C2H4K2N2O5 (P2_1/c, #14) was studied in r2SCAN+rVV10, where its m*e (∥ layers) equals 9.6 m_e, its m*_DOS (electrons) equals 10 m_e, its effective density of states in the conduction band at room temperature equals 8.5e+20 cm⁻³, its energy of the next conduction band above the lowest one equals 0.00 eV, its effective mass of holes equals 13 m_e and its mh* (∥ layers) equals 25 m_e.